DFT results

- Nb3Mo4 (space group R-3): r2SCAN meta-GGA volume of the unit cell (hexagonal axes, Z = 6) 694.3 Å³
- RuCoIrSi6 (space group Imm2, #44): DFT (PBEsol) volume of the unit cell (Z = 2) 253.0 Å³